Task: estimate the r2SCAN meta-GGA result for CoPt on amorphous HfO2 (remark: a learned potential made the glass; this method failed a lab check: effective work function on HfO₂).
Answer: effective work function 4.768 eV

Q: What does HSE06 hybrid DFT give for LaY2Cu3O6 (space group C2/m) (remark: doubtful: it includes the strain energy of another functional's geometry)?
A: The energy of mixing from LaCuO2 and YCuO2 in the R-3m structure is 9.669 meV/atom.

Q: What does PET-OMAD-S (machine-learned potential) give for Lu2AsPO8 (space group I-4m2)?
A: The bulk modulus is 134 GPa.

Task: estimate the r²SCAN0 result for Cs2CO3 (cesium carbonate) (space group P21/c).
Answer: formation energy -1.9 eV/atom
Experimentally, Cs2CO3 (P21/c) has a formation enthalpy of -1139.7 kJ/mol (298 K).

Q: What does r²SCAN+rVV10 with HSE06 band edges give for MoN(10-10) on InGaN2(100) [wurtzite (11-20)] (remark: this method failed a lab check: a barrier's change between two metals on one substrate)?
A: The electron barrier is -0.37 eV and the hole barrier is 1.97 eV.

Q: What does r2SCAN meta-GGA give for the point defect V_{Ni} (q = 0) (site 2 of 4) in RhCo2Ni9 (space group P4/mmm) (48-atom simulation cell)?
A: The density of states within about 0.4 eV of the Fermi level is 1.073 states/eV per atom, the spin polarisation near the Fermi level is -70.48 %, the net spin moment of the cell is 46.28 μB and the largest spin moment on one atom is 2.088 μB.

Task: estimate the r²SCAN+U result for YMn4Am3O12 (space group Pm).
Answer: states at the Fermi level per eV per atom of its element (Y 4d) 0.002, states at the Fermi level per eV per atom of its element (Mn 3d) 0.030, states at the Fermi level per eV per atom of its element (Am 6d) 0.003, states at the Fermi level per eV per atom of its element (Am 5f) 0.13 and states at the Fermi level per eV per atom of its element (O 2p) 0.010

Q: What does r2SCAN meta-GGA give for Sc3Ir2Ga3 (space group P-62m)?
A: The quadrupole coupling size (Ga) is 26.6 MHz and the highest NQR line (Ga) is 14.5 MHz.